Calculated properties

Crystal; Space group; Case; Functional; Remark; Thermoelectric power at 600 K and a carrier density of 1e+18 cm⁻³ [μV/K]; Thermoelectric power at 600 K and a carrier density of 1e+19 cm⁻³ [μV/K]; Thermoelectric power at 600 K and a carrier density of 1e+20 cm⁻³ [μV/K]; Thermoelectric power at 600 K and a carrier density of 1e+21 cm⁻³ [μV/K]
tetragonal Tl2HgGeTe4; No. 121; conduction electrons; r²SCAN+SOC; The undoped crystal's own electrons and holes change the coefficient by 10 μV/K or more up to 10¹⁸ per cm³ at 300 K, up to 10¹⁹ at 600 K and up to 10²⁰ at 900 K, and the second set's often at heavier doping and lower temperature too. Those values hang on the gap, and on giving electrons and holes the same relaxation time. r2SCAN usually makes a gap too narrow. HSE06 gives these bands a gap of 0.32 eV; -144; -184; -125; -59